First-principles data

According to GGA-PBE, HfTiGe2Si2 (C2) has a volume of the conventional unit cell (12 atoms) of 194.0 Å³.
At the r²SCAN level, rock-salt ScS (Fm-3m) shows a cell volume of 141.3 Å³ and a number of atoms in the cell of 8.
At the PET-OMat-S (machine-learned potential) level, chalcopyrite AgGaS2 (I-42d) shows a unit cell volume of 353.8 Å³ and a number of atoms in the cell of 16.
According to r2SCAN+U, Cs2PuTa3O12 (R-3m) has a unit-cell volume (hexagonal axes) of 887.2 Å³ and a number of atoms in the cell of 54.
According to r²SCAN, SnSe2 (I-42d) has a unit cell volume of 389.9 Å³ and a number of formula units Z of 4.
According to r2SCAN+rVV10, Cs2AuICl6 (I4/mmm) has a cell volume of 648.6 Å³ and a number of formula units Z of 2.
According to r²SCAN, YGe6Te2 (R-3m) has a cell volume (hexagonal axes) of 1468 Å³, a number of atoms in the cell of 54 and a volume per atom of 27.18 Å³.
At the HSE level, Pb3BeSSe3 (Cm) shows a volume of the unit cell (Z = 2) of 447.8 Å³.
According to GGA-PBEsol, Al6PAs5 (Pm) has a cell volume of 269.9 Å³ and a number of formula units Z of 1.
According to SevenNet-0+D3(BJ) (machine-learned potential), Ca3Al2O6 (I4/mmm) has a conventional cell volume (Z = 2) of 253.2 Å³.
At the GGA-PBE level, Li7Pb2 (P-3m1) shows a cell volume V (Z = 1) of 168.0 Å³.
According to rev-vdW-DF2, VSn3S8 (P3m1) has a cell volume (Z = 1) of 261.2 Å³.